Q: What does PBEsol give for orthorhombic HfScCoNi (No. 38)?
A: The unit cell volume (8 atoms) is 123.9 Å³.

Task: estimate the r2SCAN result for BaNi5B2 (Immm).
Answer: unit cell volume 198.2 Å³ and number of atoms in the cell 16

Task: estimate the r2SCAN+SOC result for rhombohedral ScNbP2 (No. 166).
Answer: volume of the unit cell (hexagonal axes, Z = 3) 206.8 Å³

Q: What does PET-OMat-S (machine-learned potential) give for orthorhombic ordered In0.2Ga0.8As (No. 44)?
A: The cell volume V is 498.5 Å³ and the number of atoms in the cell is 20.

Q: What does r2SCAN give for NiAs-type NiTe (P63/mmc)?
A: The volume of the unit cell (4 atoms) is 73.00 Å³ and the volume per atom is 18.25 Å³.

Q: What does r2SCAN+rVV10 give for hexagonal Sr2NiCuSb2 (No. 187)?
A: The cell volume (Z = 1) is 152.1 Å³.

Q: What does r2SCAN give for hexagonal Lu5Si3B (No. 193)?
A: The cell volume V (Z = 2) is 363.8 Å³.

Task: estimate the r2SCAN result for tetragonal Bi2AuO5 (No. 130).
Answer: cell volume 433.3 Å³ and number of formula units Z 4

Task: estimate the r2SCAN result for orthorhombic Cs3RbOBr2 (No. 71).
Answer: unit-cell volume (14 atoms) 579.7 Å³

Task: estimate the PBE result for orthorhombic BaRbFe4As4 (No. 65).
Answer: volume of the conventional unit cell 402.4 Å³ and number of atoms in the cell 20

Q: What does r2SCAN give for rhombohedral Li3EuCu5 (No. 166)?
A: The unit cell volume (hexagonal axes) is 843.5 Å³ and the number of formula units Z is 6.

Q: What does r2SCAN+rVV10 give for tetragonal Mg5SiSb2 (No. 119)?
A: The unit cell volume is 416.0 Å³ and the number of atoms in the cell is 16.